Simulation summary

Ti2IrPdCu2In2 (P-4m2, No. 115) was studied in r2SCAN meta-GGA, where its wavelength (dip in reflectance) equals 500 nm and its reflectance (dip in reflectance) equals 40 %.

BaIr2P2 (I4/mmm, No. 139) was studied in r2SCAN meta-GGA, where its wavelength (dip in reflectance) equals 460 nm and its reflectance (dip in reflectance) equals 33 %.

YPt6Cu (P4/mmm, No. 123) was studied in r2SCAN meta-GGA, where its wavelength (dip in reflectance) equals 620 nm and its reflectance (dip in reflectance) equals 57 %.

Y2Zn2Si3 (Cmcm, No. 63) was studied in r2SCAN meta-GGA, where its wavelength (dip in reflectance) equals 410 nm and its reflectance (dip in reflectance) equals 52 %.

Y3AsS2 (Immm, No. 71) was studied in r2SCAN meta-GGA, where its wavelength (dip in reflectance) equals 550 nm and its reflectance (dip in reflectance) equals 6 %.

ScZrAs2 (R-3m) was studied in r2SCAN meta-GGA, where its wavelength (dip in reflectance) equals 750 nm and its reflectance (dip in reflectance) equals 33 %.

Within r2SCAN meta-GGA, Sr4PdPt3 (Pmm2) is found to have a wavelength (dip in reflectance) of 580 nm and a reflectance (dip in reflectance) of 40 %.